Compound	Space group	Functional	Remark	Result
Cu15CdGa4	P4/mmm, tetragonal	r2SCAN	-	M_tot 0.00 μB per formula unit
Mn5Co6Sb	Immm, orthorhombic	r2SCAN	-	M_tot 22.00 μB per formula unit
Ba2SbVO6	Pm	HSEsol	another spin order may be lower	M_tot 0.8 μB per formula unit
FeZr(PO4)3	Pna2_1, orthorhombic	r2SCAN+U	-	net moment per formula unit 0.00 μB
Ni3Pt5Pd6Al2	C2, monoclinic	PBEsol	doubtful; another spin order may be lower	total magnetic moment 2.79 μB/formula unit
FeCoSi	P6_3/mmc, hexagonal	r2SCAN	-	net magnetic moment 3.19 μB/formula unit
K2MgNiF6	P4/mmm, tetragonal	r2SCAN+U	-	total spin moment 0.00 μB/formula unit
MnNiVO4	Cmcm, orthorhombic	r2SCAN	another spin order may be lower	total magnetic moment per formula unit 4.00 μB
GaBi	P4/nmm	r2SCAN+rVV10	-	total magnetic moment 0.00 μB/formula unit
Cs2NaMoCl6 double perovskite	-	r2SCAN+U+rVV10	-	total spin moment 0.00 μB per formula unit
La3NiRh2P3	P6_3/mmc, hexagonal	r2SCAN	-	magnetic moment 0.00 μB/formula unit
MgTi3Cu4	R-3m	PBEsol	another spin order may be lower	total spin moment 1.75 μB/formula unit
Ti3B2	C2/m, monoclinic	r2SCAN	-	total spin moment per formula unit 0.00 μB
Na2LiFeF6	P2_1/c, monoclinic	r2SCAN	other calculations of this phase find no net moment	net moment 5.0 μB/formula unit
Mn4FeNi5	P4/mmm, tetragonal	PBEsol	another spin order may be lower	net magnetic moment 20.71 μB/formula unit
K2TaNbO6	R3m, rhombohedral	r2SCAN	-	net magnetic moment 0.00 μB/formula unit
Ti2Pt3Zn	C2/m, monoclinic	WC	other calculations of this phase find no net moment	M_tot 0.59 μB per formula unit
Li4Ca2O(BO3)2	C2/m, monoclinic	r2SCAN	-	net magnetic moment 0.00 μB per formula unit
Na3CaCuMo3O12	Ia-3, cubic	r2SCAN	-	magnetic moment 0.00 μB/formula unit
NaYO2	R-3m, rhombohedral	r2SCAN+rVV10	-	total spin moment 0.00 μB/formula unit
CsTa34S4	P4/mmm, tetragonal	r2SCAN	-	magnetic moment 0.00 μB per formula unit
orthorhombic V2C	-	LDA	-	magnetic moment 0.00 μB per formula unit
Ti4O3N	Pm-3m, cubic	r2SCAN	-	total spin moment per formula unit 0.27 μB
ZnInAsTe	I2_12_12_1, orthorhombic	r2SCAN+rVV10	-	magnetic moment 0.00 μB/formula unit